| compound | space group | case | method | remark | result |
|---|---|---|---|---|---|
| Au4Nb5Si4 | I4/m | - | r²SCAN | - | computed energy band gap 0.0 eV |
| W2NbB4 | Immm | - | r²SCAN | - | Im ε_inter at ħω = 0.5 eV 62; Im ε_inter at ħω = 0.75 eV 81; Im ε_inter at ħω = 1 eV 70; Im ε_inter at ħω = 1.25 eV 48; Im ε_inter at ħω = 1.5 eV 36; Im ε_inter at ħω = 2 eV 24 |
| MgC2 | P42/mnm | negative charge carriers (e⁻) | r2SCAN + spin-orbit coupling | - | S at carrier concentration 1e+18 cm⁻³ and T = 300 K -408 uV/K; S at carrier concentration 1e+19 cm⁻³ and T = 300 K -216 uV/K; S at carrier concentration 1e+20 cm⁻³ and T = 300 K -70 uV/K |
| CaZnGe2N4 | I-4 | at 600 K | r²SCAN | - | lattice contribution to the thermal conductivity parallel to a 6.0 W/m·K; lattice contribution to the b-axis thermal conductivity 6.0 W/m·K; lattice thermal conductivity along the c axis 5.6 W/m·K |
| BaMg6Ag4 | P-6m2 | - | HSE06 | - | computed energy band gap 0.0 eV |
| AlGaSb2 | P-4m2 | - | HSEsol | without LO-TO splitting | highest-frequency Γ mode without LO–TO splitting 339 cm⁻¹ |
| La2TiRh3As4 | P-4m2 | - | r²SCAN | - | closest Rh–As contact distance 2.45 Å; closest Ti–As contact distance 2.59 Å; closest La–As contact distance 3.22 Å |
| Al2CaSiO6 | Cc | - | r²SCAN | - | highest polar LO phonon frequency 1091 cm⁻¹ |